cubic NbMnRuIr [No. 216] by r2SCAN meta-GGA -> cell volume 240.8 Å³, number of formula units Z 4, volume per atom 15.05 Å³
FeScInS4 [Imma] by MACE-MPA-0 (machine-learned potential) -> cell volume (28 atoms) 595.9 Å³
hexagonal KLuHgF6 [No. 174] by r2SCAN meta-GGA -> cell volume 117.1 Å³, number of formula units Z 1, volume per atom 13.01 Å³
MgSiN2 [P3m1] by DFT (PBE) -> cell volume (Z = 1) 44.33 Å³, volume per atom 11.08 Å³
tetragonal UPSe [No. 129] by HSE06 hybrid DFT -> cell volume (Z = 2) 127.5 Å³, volume per atom 21.25 Å³
Na3BiO4 [I4/mmm] by DFT (PBEsol) (remark: doubtful: it relaxed to a cell whose proportions differ from the given one's by over 8%) -> cell volume (16 atoms) 208.4 Å³
tetragonal MnCo3Pt2Ni2 [No. 115] by DFT (PBEsol) -> cell volume 95.58 Å³, number of atoms in the cell 8
orthorhombic Ba5CaAs6 [No. 38] by r2SCAN meta-GGA -> cell volume (24 atoms) 831.4 Å³, volume per atom 34.64 Å³
triclinic La2SbS5 [No. 2] by r2SCAN meta-GGA -> cell volume 416.2 Å³, number of formula units Z 2, volume per atom 26.01 Å³
monoclinic Tl2ThSnS4 [No. 10] by SevenNet-0 (machine-learned potential) -> cell volume 227.7 Å³, number of formula units Z 1
hexagonal lithium scandium oxide (LiScO2) [No. 194] by vdW-DF-C09 -> cell volume (8 atoms) 99.95 Å³, volume per atom 12.49 Å³
hexagonal PdZn15 [No. 187] by r2SCAN meta-GGA -> cell volume 223.4 Å³, number of formula units Z 1
tetragonal YAg2 [No. 139] by DFT (PBE) -> cell volume 130.3 Å³, number of atoms in the cell 6
monoclinic Ni2V2Se3S3 [No. 6] by DFT (PBEsol) -> cell volume (10 atoms) 158.2 Å³
triclinic HZn2AsO5 [No. 2] by DFT (PBE) -> cell volume (18 atoms) 212.9 Å³, volume per atom 11.83 Å³
tetragonal V2MoCu [No. 123] by r2SCAN meta-GGA -> cell volume (4 atoms) 53.64 Å³
trigonal BAlSb2 [No. 156] by DFT (PBEsol) -> cell volume (4 atoms) 92.75 Å³, volume per atom 23.19 Å³
tetragonal Zn5Cu3 [No. 123] by PET-OMAD-S (machine-learned potential) (remark: doubtful: it relaxed to a cell whose proportions differ from the given one's by over 8%) -> cell volume (8 atoms) 101.2 Å³, volume per atom 12.66 Å³
double perovskite Cs2AgInF6 [No. 225] by HSE06 hybrid DFT -> cell volume (Z = 4) 766.9 Å³
rhombohedral Cu4GaTe5 [No. 160] by r2SCAN meta-GGA -> cell volume (hexagonal axes, 30 atoms) 776.5 Å³, volume per atom 25.88 Å³
rhombohedral Pt4B3 [No. 160] by r2SCAN meta-GGA -> cell volume (hexagonal axes, 21 atoms) 259.1 Å³
orthorhombic W6Nb3Mo3Pt4 [No. 42] by DFT (PBEsol) -> cell volume (Z = 4) 1001 Å³
monoclinic Rb2K2AgAuP2 [No. 6] by PET-MAD-S 1.6 (machine-learned potential) -> cell volume 472.5 Å³, number of formula units Z 2, volume per atom 29.53 Å³
monoclinic Ti2W2C3 [No. 12] by r2SCAN meta-GGA -> cell volume 157.4 Å³, number of formula units Z 2